r²SCAN predicts that Yb2SiO7C in P-1 has a hole mass (at 3° from b) of 7.2 m_e, a hole mass (at 16° from the normal to the bc plane) of 17 m_e and a hole mass (at 16° from c) of 35 m_e.

r²SCAN gives EuF3 in P-3m1 a hole mass (along c) of 2.9 m_e.

r²SCAN predicts that Ag5CeBa2S6 in C2/m has a hole mass (along b) of 46 m_e.

r²SCAN predicts that LiRbSi2O5 in P21 has a hole mass (along b) of 16 m_e, a hole mass (at 12° from [101]) of 19 m_e and a hole mass (at 22° from a) of 43 m_e.

r2SCAN+rVV10 gives GaBeTlBr4 in P21/m a hole mass (at 5° from the normal to the bc plane) of 0.63 m_e, a hole mass (at 5° from c) of 2.2 m_e and a hole mass (along b) of 3.2 m_e.

r2SCAN+rVV10 predicts that C11H18F3NO3 in P21/m has a hole mass (along b) of 3.3 m_e.

r2SCAN+rVV10 predicts that NbOF3 in Aem2 has a hole mass (along c) of 0.61 m_e and a hole mass (along a) of 3.9 m_e.

r2SCAN+rVV10 gives C12H12Cu2N2O10 in P-1 a hole mass (at 15° from b) of 0.60 m_e and a hole mass (at 17° from the normal to the bc plane) of 1.9 m_e.

r²SCAN gives LiSr3SbO6 in R-3c a hole mass (in the ab plane) of 3.7 m_e and a hole mass (along c) of 1.7 m_e.

r2SCAN+rVV10 gives Pt2SnO6 in C2/m a hole mass (at 26° from [101]) of 1.0 m_e, a hole mass (along b) of 5.4 m_e and a hole mass (at 15° from [10−1]) of 14 m_e.

r²SCAN gives RaSnB2O6 in R-3 a hole mass (in the ab plane) of 4.3 m_e and a hole mass (along c) of 8.4 m_e.

r2SCAN+rVV10 gives YDy2K3Te6 in C2/m a hole mass (along b) of 0.37 m_e, a hole mass (along a) of 0.38 m_e and a hole mass (normal to the ab plane) of 2.2 m_e.

r²SCAN predicts that CeBa2O4 in I4/mmm has a hole mass (in the ab plane) of 8.9 m_e and a hole mass (along c) of 4.1 m_e.

r²SCAN gives PuCe2Ca3P6 in C2/m a hole mass (along b) of 1.4 m_e, a hole mass (at 15° from [10−1]) of 1.5 m_e and a hole mass (at 15° from [101]) of 2.0 m_e.

r²SCAN gives Sm3BiO3 in C2/m a hole mass (along b) of 0.10 m_e, a hole mass (at 17° from the normal to the bc plane) of 2.9 m_e and a hole mass (at 17° from c) of 5.4 m_e.

r2SCAN+U predicts that Mn3NiZn2O8 in C2/m has a hole mass (along b) of 1.5 m_e, a hole mass (at 15° from the normal to the bc plane) of 1.8 m_e and a hole mass (at 15° from c) of 3.4 m_e.